First-principles data

According to DFT (r2SCAN), TmBi2O4Cl [P4/mmm] has an absolute value of the nuclear quadrupole coupling constant of oxygen of 3.79 MHz and a highest O NQR frequency of 1.01 MHz.
According to r²SCAN+rVV10, the (1-10) face of C12H10Eu2O16 [P-1, triclinic] (H termination above half a layer of O and H, from the bulk band edges) has a surface ionization energy of 7.03 eV.
According to r²SCAN+rVV10, ErSCl [Pmmn, orthorhombic] (remark: without LO-TO splitting) has a highest Γ-point phonon frequency of 323 1/cm.
According to DFT (r2SCAN), Al3Pd2Sr [Cmcm, orthorhombic] (remark: metallic, and in good metals electrons carry most of the heat) has a ratio of bulk modulus to shear modulus of 2.12, a longitudinal speed of sound of 5.15 km/s, a shear wave velocity of 2.77 km/s, an average acoustic velocity of 3.09 km/s, a T_Debye of 342 K and a κ_min of 0.82 W/mK.
At the r²SCAN+rVV10 level, C18H28CoN6O12 [P-1, triclinic] shows a Vzz(Co) of -15.6 ×10²¹ V/m², an EFG asymmetry (Co) of 0.38, an absolute value of the nuclear quadrupole coupling constant of cobalt of 159 MHz and a highest Co NQR frequency of 33.5 MHz.
According to DFT (r2SCAN), EuGeN2 [I-42d, tetragonal] has a calculated Eg of 0.57 eV.
At the DFT (r2SCAN) level, Rh9MoSc2 [P4/mmm, tetragonal] shows a mean atomic volume of 14.5 Å³ per atom.
According to r²SCAN+U, NbAmCu2Ba2O8 [P4/mmm, tetragonal] has a mean Bader atomic volume of barium of 21.9 Å^3, a mean Bader atomic volume of copper of 10.0 Å^3, a mean Bader atomic volume of americium of 16.2 Å^3, a mean Bader atomic volume of niobium of 8.6 Å^3 and a mean Bader atomic volume of oxygen of 12.3 Å^3.
At the r²SCAN with spin–orbit coupling level, Fe7Ir [Im-3m] shows a local orbital moment on Ir for spin quantisation along the a axis of 0.035 μ_B.
At the r²SCAN+rVV10 level, EuCsSiS4 [P212121, orthorhombic] shows a me* (DOS) of 8.9 m_0, an effective DOS Nc (T = 300 K) of 6.6e+20 cm⁻³, a ΔE to next CB (same spin) of 0.00 eV, a ΔE from CBM to opposite-spin CBM of 3.66 eV, an effective mass (holes) of 1.6 m_0 and a mh* (DOS) of 2.9 m_0.
According to DFT (r2SCAN), the (100) face of Sr2IrO8H8 [P21/c, monoclinic] (H (out of OH) termination above O, H, O (out of OH) and Sr) has a surface formation energy of 0.36 J m-2.
According to r²SCAN+rVV10, RhGaF6 [C2/m, monoclinic] has a conduction-band effective mass along the [10−1] axis of 2.0 m_0, a conduction-band effective mass along the [101] axis of 2.8 m_0 and a conduction-band effective mass along b of 28 m_0.
According to r²SCAN with hybrid band edges, a-Si0.9Al0.1O1.67N0.19 on 4H-SiC (remark: a learned potential made the glass; this method failed a lab check: barrier for electrons) has a conduction band offset (Si0.9Al0.1O1.67N0.19 relative to 4H-SiC) of 2.73 eV.
According to DFT (LDA), orthorhombic NiGe [Pnma] has a D(E) averaged from about 0.2 eV below to about 0.2 eV above EF of 0.290 states/eV per atom.
According to r²SCAN+rVV10, SnY6Si2Te3 [C2/m, monoclinic] has a Vzz(Sn) of 3.80 ×10²¹ V/m², an EFG asymmetry (Sn) of 0.34, a Vzz(Si) of 0.21 ×10²¹ V/m² and an EFG asymmetry (Si) of 0.25.
At the DFT (PBEsol) level, Ni2Co3 [C2/m, monoclinic] shows a lowest optical phonon frequency at Γ (imaginary shown as negative) of 202.8 1/cm.